First-principles data

According to optB86b-vdW, rhombohedral Ba₂PtAl (space group R3m) has a unit cell volume (hexagonal axes, Z = 3) of 439.1 Å³. At the GGA-PBEsol level, Ba3SrZn3Cl14 (space group P31m) shows a unit cell volume of 522.1 Å³, a number of formula units Z of 1 and a volume per atom of 24.86 Å³. At the GGA-PBE level, NbAl2 (space group I4/mmm) shows a unit cell volume of 98.87 Å³ and a number of formula units Z of 2. At the WC level, LiSi2 (space group P-3m1) shows a unit cell volume of 54.85 Å³ and a number of atoms in the cell of 3. At the GGA-PBEsol level, InAlPSb (space group P3m1) shows a unit cell volume (4 atoms) of 110.5 Å³. According to r²SCAN, tetragonal Li₂Si (space group I4/mmm) has a unit cell volume (6 atoms) of 92.16 Å³ and a volume per atom of 15.36 Å³. According to PBE+D3(BJ), RbLiO8Br2 (space group R3m) has a unit cell volume (hexagonal axes) of 813.7 Å³ and a number of formula units Z of 3. According to MACE-MPA-0 (machine-learned potential), orthorhombic MgSc₃Se (space group Cmmm) has a unit cell volume (20 atoms) of 493.2 Å³. At the r²SCAN level, Cu2Co8In5Ga (space group I4/mmm) shows a unit cell volume of 446.1 Å³ and a number of atoms in the cell of 32. At the r²SCAN level, hexagonal Hf₆TiN₈ (space group P6₃mc) shows a unit cell volume (30 atoms) of 362.1 Å³. At the GGA-PBEsol level, Heusler ZrNi₂Ga shows a unit cell volume (Z = 4) of 219.6 Å³. At the GGA-PBEsol level, orthorhombic Nb₃Ru₆Ti₂Al (space group Immm) shows a unit cell volume of 351.9 Å³ and a number of atoms in the cell of 24. At the PET-OMat-S (machine-learned potential) level, Co3Mn2Pd2Ni (space group P-4m2) shows a unit cell volume of 93.67 Å³ and a number of atoms in the cell of 8. According to r2SCAN+rVV10, orthorhombic NaGaSiSe₄ (space group Cmcm) has a unit cell volume of 708.4 Å³, a number of formula units Z of 4 and a volume per atom of 25.30 Å³. According to GGA-PBE, rock-salt TiC (space group Fm3̄m) has a unit cell volume of 81.50 Å³ and a number of atoms in the cell of 8. At the r²SCAN level, monoclinic ordered IrPtGe₀.₅Si₁.₅ (space group Pm) shows a unit cell volume of 120.1 Å³ and a number of atoms in the cell of 8. According to Stillinger-Weber (force field), trigonal Cd₂ZnS₂Te (space group P3m1) has a unit cell volume (Z = 1) of 154.5 Å³. According to r²SCAN, ferroelectric LiNbO₃ has a unit cell volume (hexagonal axes, Z = 6) of 316.7 Å³. At the PET-OMat-S (machine-learned potential) level, rhombohedral Rh₃Co₄ (space group R3̄m) shows a unit cell volume (hexagonal axes, Z = 3) of 261.9 Å³. At the r²SCAN level, CeIr2B2C (space group I4/mmm) shows a unit cell volume of 152.5 Å³ and a number of formula units Z of 2. At the CHGNet 0.3.0 (machine-learned potential) level, B2 ZrRu (space group Pm-3m) shows a unit cell volume of 35.26 Å³ and a number of formula units Z of 1. According to r²SCAN, trigonal YZr₃Zn₈ (space group P3m1) has a unit cell volume (12 atoms) of 206.3 Å³. At the r²SCAN level, tetragonal La₅Si₃O (space group I4/mcm) shows a unit cell volume (36 atoms) of 941.8 Å³. According to r2SCAN+rVV10, rhombohedral Cs₂SrU₃S₈ (space group R3m) has a unit cell volume (hexagonal axes, 42 atoms) of 1487 Å³.